{"formula": "CoTiNi2Ge4", "sg": "#6", "xc": "DFT-PBE", "cell volume (8 atoms) [Å³]": 118.6}
{"formula": "SrAlBi2", "sg": "#123", "xc": "r2SCAN+SOC", "cell volume (Z = 1) [Å³]": 119.7}
{"formula": "TiHf2S6", "sg": "#162", "xc": "rev-vdW-DF2", "cell volume (Z = 1) [Å³]": 188.2}
{"formula": "BaCu", "sg": "#194", "xc": "DFT-HSE06", "cell volume (8 atoms) [Å³]": 298.0, "volume per atom [Å³]": 37.25}
{"formula": "ZnO", "sg": "P63mc", "xc": "DFT-PBEsol", "cell volume (20 atoms) [Å³]": 235.3}
{"formula": "ordered Sn0.5Si0.5SSe", "sg": "#1", "xc": "MACE-MPA-0+D3(BJ) (machine-learned potential)", "cell volume [Å³]": 131.8, "number of atoms in the cell": 6}
{"formula": "anatase HfO2", "xc": "DFT-PBEsol", "cell volume (12 atoms) [Å³]": 166.1}
{"formula": "AgCu2SbSe4", "sg": "#82", "xc": "r2SCAN+rVV10", "cell volume [Å³]": 380.3, "number of atoms in the cell": 16}
{"formula": "Cu2SnTeS2", "sg": "#36", "xc": "DFT-r2SCAN", "cell volume (24 atoms) [Å³]": 541.4}
{"formula": "VRh", "sg": "#221", "xc": "PET-OMat-S (machine-learned potential)", "cell volume [Å³]": 28.11, "number of atoms in the cell": 2, "volume per atom [Å³]": 14.05}
{"formula": "LiLaSnSe4", "sg": "#40", "xc": "r2SCAN+rVV10", "cell volume (28 atoms) [Å³]": 750.7}
{"formula": "octafluoronaphthalene (C10F8)", "xc": "PET-OMat-S+D3(BJ) (machine-learned potential)", "cell volume (36 atoms) [Å³]": 470.6}